Na₂N (Fmmm); rev-vdW-DF2; volume of the unit cell (24 atoms): 589.2 Å³
Ni₂TaGe₃ (P4/mmm); SCAN+rVV10; volume of the unit cell: 83.14 Å³; number of atoms in the cell: 6; volume per atom: 13.86 Å³
Ni₆TaSb (P4/mmm); r²SCAN; volume of the unit cell (Z = 1): 98.63 Å³
α-lithia; PBE+D3; volume of the unit cell (Z = 4): 97.24 Å³
RhHo (Pm-3m); revPBE; volume of the unit cell (Z = 1): 40.44 Å³
Al₂NiPt (Fm-3m); GGA-PBEsol; volume of the unit cell (Z = 4): 209.6 Å³
PtO₂F (C222₁); HSE (remark: doubtful: it relaxed to a cell whose proportions differ from the given one's by over 8%); volume of the unit cell (Z = 4): 281.1 Å³
Sr2SnBiO6 (Fm-3m); MACE-MPA-0 (machine-learned potential); volume of the unit cell (Z = 4): 614.3 Å³
ZnMn₃SeTe₃ (P3m1); GGA-PBEsol; volume of the unit cell: 226.5 Å³; number of atoms in the cell: 8
InAlSc₈N₁₀ (P4/m); PET-OMat-S (machine-learned potential); volume of the unit cell: 228.6 Å³; number of formula units Z: 1
TlHoS₂ (R-3m); CHGNet 0.3.0 (machine-learned potential) (remark: not the ground state); volume of the unit cell (hexagonal axes): 317.6 Å³; number of formula units Z: 3
Fe₆SmS₈ (R-3); GGA-PBE; volume of the unit cell (hexagonal axes): 706.0 Å³; number of atoms in the cell: 45